Computed values

orthorhombic MnCr2TeO8 [Cmmm], at 300 K / r2SCAN+U / lattice thermal conductivity (κl) along [100]: 36 W/(m K) / lattice thermal conductivity κl in the b direction: 26 W/(m K) / κph ∥ c: 48 W/(m K)
triclinic Na2ZrGe2O7 [P-1], at 300 K / r2SCAN / lattice thermal conductivity (κl) along [100]: 1.8 W/(m K) / lattice thermal conductivity κl in the b direction: 1.5 W/(m K) / κph ∥ c: 1.7 W/(m K)
trigonal CaSnRuO6 [P-31c], at 600 K / r2SCAN (remark: metallic, and in good metals electrons carry most of the heat; the lattice part leaves out scattering by electrons, so may be too high) / lattice thermal conductivity κL: 2.3 W/(m K) / lattice thermal conductivity κ_pure of isotopically pure material: 2.4 W/(m K) / lattice thermal conductivity of a polycrystal with 100 nm grains: 2.0 W/(m K) / lattice thermal diffusivity: 0.80 mm²/s / CV: 2.94 MJ/(m³ K) / specific-heat-weighted anharmonic phonon linewidth in percent of frequency: 5.5
AgAlSi3O8 [P-1], at 300 K / r2SCAN / lattice thermal conductivity κL: 1.5 W/(m K) / lattice thermal conductivity κ_pure of isotopically pure material: 1.5 W/(m K) / lattice thermal conductivity of a polycrystal with 100 nm grains: 1.5 W/(m K) / lattice thermal diffusivity: 0.73 mm²/s / CV: 2.03 MJ/(m³ K)
Cu2GaAlS4 [I-4], at 300 K / r2SCAN / lattice thermal conductivity κL: 8.2 W/(m K) / lattice thermal conductivity κ_pure of isotopically pure material: 8.2 W/(m K) / lattice thermal conductivity of a polycrystal with 100 nm grains: 2.7 W/(m K) / lattice thermal diffusivity: 4.1 mm²/s / CV: 1.98 MJ/(m³ K) / specific-heat-weighted anharmonic phonon linewidth in percent of frequency: 2.7
tetragonal ZnGaAlSe4 [I-4], at 600 K / r2SCAN / lattice thermal conductivity (κl) along [100]: 4.5 W/(m K) / lattice thermal conductivity κl in the b direction: 4.5 W/(m K) / κph ∥ c: 3.9 W/(m K)
PbSe2O5 [P21/c], at 300 K / r2SCAN / lattice thermal conductivity (κl) along [100]: 0.72 W/(m K) / lattice thermal conductivity κl in the b direction: 0.76 W/(m K) / κph ∥ c: 0.68 W/(m K)
rhombohedral Bi2FeAlO6 [R3], at 300 K / r2SCAN+U / lattice thermal conductivity (κl) along [100]: 3.4 W/(m K) / lattice thermal conductivity κl in the b direction: 3.4 W/(m K) / κph ∥ c: 3.4 W/(m K)
orthorhombic SrCaSn [Pnma], at 300 K / r2SCAN / lattice thermal conductivity (κl) along [100]: 1.9 W/(m K) / lattice thermal conductivity κl in the b direction: 2.2 W/(m K) / κph ∥ c: 2.0 W/(m K)
hexagonal Mo9Se11 [P63/m], at 300 K / r2SCAN (remark: metallic, and in good metals electrons carry most of the heat; the lattice part leaves out scattering by electrons, so may be too high) / lattice thermal conductivity κL: 2.1 W/(m K) / lattice thermal conductivity κ_pure of isotopically pure material: 2.1 W/(m K) / lattice thermal conductivity of a polycrystal with 100 nm grains: 1.2 W/(m K) / lattice thermal diffusivity: 1.3 mm²/s / CV: 1.61 MJ/(m³ K) / specific-heat-weighted anharmonic phonon linewidth in percent of frequency: 1.7
monoclinic YSc3O6 [P21/m], at 600 K / r2SCAN / lattice thermal conductivity κL: 3.7 W/(m K) / lattice thermal conductivity κ_pure of isotopically pure material: 3.7 W/(m K) / lattice thermal conductivity of a polycrystal with 100 nm grains: 3.3 W/(m K) / lattice thermal diffusivity: 1.1 mm²/s / CV: 3.36 MJ/(m³ K) / specific-heat-weighted anharmonic phonon linewidth in percent of frequency: 4.0
Rb2Ge2S5 [C2/c], at 300 K / r2SCAN+rVV10 / lattice thermal conductivity (κl) along [100]: 0.45 W/(m K) / lattice thermal conductivity κl in the b direction: 0.37 W/(m K) / κph ∥ c: 0.40 W/(m K)
monoclinic NaMnSi2O6 [C2/c], at 300 K / r2SCAN+U / lattice thermal conductivity (κl) along [100]: 7.0 W/(m K) / lattice thermal conductivity κl in the b direction: 7.3 W/(m K) / κph ∥ c: 10 W/(m K)
orthorhombic LiSi2N3 [Cmc21], at 600 K / r2SCAN / lattice thermal conductivity κL: 26 W/(m K) / lattice thermal conductivity κ_pure of isotopically pure material: 26 W/(m K) / lattice thermal conductivity of a polycrystal with 100 nm grains: 16 W/(m K) / lattice thermal diffusivity: 7.1 mm²/s / CV: 3.59 MJ/(m³ K) / specific-heat-weighted anharmonic phonon linewidth in percent of frequency: 1.1
orthorhombic Ir2Si [Pnma], at 600 K / r2SCAN (remark: metallic, and in good metals electrons carry most of the heat; by r2SCAN, their part is 16 W/(m K) at 300 K; the lattice part leaves out scattering by electrons, so may be too high) / lattice thermal conductivity (κl) along [100]: 2.9 W/(m K) / lattice thermal conductivity κl in the b direction: 3.7 W/(m K) / κph ∥ c: 2.0 W/(m K)
Mg2FeO4 [Cmmm], at 300 K / r2SCAN+U / lattice thermal conductivity κL: 24 W/(m K) / lattice thermal conductivity κ_pure of isotopically pure material: 25 W/(m K) / lattice thermal conductivity of a polycrystal with 100 nm grains: 16 W/(m K) / lattice thermal diffusivity: 8.2 mm²/s / CV: 2.89 MJ/(m³ K) / specific-heat-weighted anharmonic phonon linewidth in percent of frequency: 0.90
orthorhombic Ga5P3Se3 [Pmm2], at 600 K / r2SCAN / lattice thermal conductivity (κl) along [100]: 7.5 W/(m K) / lattice thermal conductivity κl in the b direction: 3.6 W/(m K) / κph ∥ c: 4.5 W/(m K)
pyroxene CaZnGe2O6, at 300 K / r2SCAN / lattice thermal conductivity κL: 4.1 W/(m K) / lattice thermal conductivity κ_pure of isotopically pure material: 4.2 W/(m K) / lattice thermal conductivity of a polycrystal with 100 nm grains: 3.2 W/(m K) / lattice thermal diffusivity: 1.6 mm²/s / CV: 2.61 MJ/(m³ K) / specific-heat-weighted anharmonic phonon linewidth in percent of frequency: 2.4
CuAlSeS [Cc], at 300 K / r2SCAN / lattice thermal conductivity κL: 5.7 W/(m K) / lattice thermal conductivity κ_pure of isotopically pure material: 5.8 W/(m K) / lattice thermal conductivity of a polycrystal with 100 nm grains: 2.4 W/(m K) / lattice thermal diffusivity: 3.1 mm²/s / CV: 1.86 MJ/(m³ K) / specific-heat-weighted anharmonic phonon linewidth in percent of frequency: 2.4
monoclinic MgVSi2O6 [C2/c], at 300 K / r2SCAN+U / lattice thermal conductivity (κl) along [100]: 8.1 W/(m K) / lattice thermal conductivity κl in the b direction: 7.5 W/(m K) / κph ∥ c: 12 W/(m K)
rhombohedral CaPd(CO3)2 [R-3], at 600 K / r2SCAN / lattice thermal conductivity κL: 2.7 W/(m K) / lattice thermal conductivity κ_pure of isotopically pure material: 2.7 W/(m K) / lattice thermal conductivity of a polycrystal with 100 nm grains: 2.3 W/(m K) / lattice thermal diffusivity: 0.89 mm²/s / CV: 3.02 MJ/(m³ K) / specific-heat-weighted anharmonic phonon linewidth in percent of frequency: 4.5
ScGa7N8 [Cm], at 600 K / r2SCAN / lattice thermal conductivity κL: 38 W/(m K) / lattice thermal conductivity κ_pure of isotopically pure material: 40 W/(m K) / lattice thermal conductivity of a polycrystal with 100 nm grains: 19 W/(m K) / lattice thermal diffusivity: 12 mm²/s / CV: 3.20 MJ/(m³ K) / specific-heat-weighted anharmonic phonon linewidth in percent of frequency: 0.70
Y2GeO4(CO3) [P-1], at 600 K / r2SCAN / lattice thermal conductivity κL: 2.0 W/(m K) / lattice thermal conductivity κ_pure of isotopically pure material: 2.0 W/(m K) / lattice thermal conductivity of a polycrystal with 100 nm grains: 1.8 W/(m K) / lattice thermal diffusivity: 0.67 mm²/s / CV: 3.04 MJ/(m³ K) / specific-heat-weighted anharmonic phonon linewidth in percent of frequency: 4.3
triclinic Lu4Hf3O12 [P-1], at 600 K / r2SCAN / lattice thermal conductivity κL: 3.1 W/(m K) / lattice thermal conductivity κ_pure of isotopically pure material: 3.1 W/(m K) / lattice thermal conductivity of a polycrystal with 100 nm grains: 2.4 W/(m K) / lattice thermal diffusivity: 1.0 mm²/s / CV: 3.06 MJ/(m³ K) / specific-heat-weighted anharmonic phonon linewidth in percent of frequency: 4.7
monoclinic Ca4SiN4 [P21/c], at 300 K / r2SCAN / lattice thermal conductivity κL: 3.5 W/(m K) / lattice thermal conductivity κ_pure of isotopically pure material: 3.5 W/(m K) / lattice thermal conductivity of a polycrystal with 100 nm grains: 2.6 W/(m K) / lattice thermal diffusivity: 1.6 mm²/s / CV: 2.14 MJ/(m³ K) / specific-heat-weighted anharmonic phonon linewidth in percent of frequency: 1.8
monoclinic lanthanum monosilicate [C2/c], at 600 K / r2SCAN / lattice thermal conductivity κL: 1.1 W/(m K) / lattice thermal conductivity κ_pure of isotopically pure material: 1.2 W/(m K) / lattice thermal conductivity of a polycrystal with 100 nm grains: 1.1 W/(m K) / lattice thermal diffusivity: 0.49 mm²/s / CV: 2.33 MJ/(m³ K) / specific-heat-weighted anharmonic phonon linewidth in percent of frequency: 7.2
Sr2Mn2SnO8 [C2/m], at 600 K / r2SCAN+U / lattice thermal conductivity κL: 5.3 W/(m K) / lattice thermal conductivity κ_pure of isotopically pure material: 5.3 W/(m K) / lattice thermal conductivity of a polycrystal with 100 nm grains: 3.9 W/(m K) / lattice thermal diffusivity: 1.9 mm²/s / CV: 2.87 MJ/(m³ K) / specific-heat-weighted anharmonic phonon linewidth in percent of frequency: 2.6
rhombohedral CsNdTe2 [R-3m], at 300 K / r2SCAN+rVV10 / lattice thermal conductivity (κl) along [100]: 2.1 W/(m K) / lattice thermal conductivity κl in the b direction: 2.1 W/(m K) / κph ∥ c: 1.8 W/(m K)
HfZr3O8 [P-1], at 600 K / r2SCAN / lattice thermal conductivity (κl) along [100]: 4.4 W/(m K) / lattice thermal conductivity κl in the b direction: 4.0 W/(m K) / κph ∥ c: 4.9 W/(m K)
tetragonal CuGaSnSe4 [I-4], at 300 K / r2SCAN+rVV10 / lattice thermal conductivity (κl) along [100]: 5.0 W/(m K) / lattice thermal conductivity κl in the b direction: 5.0 W/(m K) / κph ∥ c: 5.8 W/(m K)
TeO2 [C2], at 300 K / r2SCAN / lattice thermal conductivity κL: 1.4 W/(m K) / lattice thermal conductivity κ_pure of isotopically pure material: 1.4 W/(m K) / lattice thermal conductivity of a polycrystal with 100 nm grains: 1.3 W/(m K) / lattice thermal diffusivity: 0.69 mm²/s / CV: 2.03 MJ/(m³ K) / specific-heat-weighted anharmonic phonon linewidth in percent of frequency: 7.1 [observed: TeO2 (paratellurite, P41212): thermal conductivity 3 W/(m K) (single crystal)]
monoclinic GaAl2N3 [Cm], at 300 K / r2SCAN / lattice thermal conductivity κL: 130 W/(m K) / lattice thermal conductivity κ_pure of isotopically pure material: 130 W/(m K) / lattice thermal conductivity of a polycrystal with 100 nm grains: 34 W/(m K) / lattice thermal diffusivity: 53 mm²/s / CV: 2.45 MJ/(m³ K) / specific-heat-weighted anharmonic phonon linewidth in percent of frequency: 0.26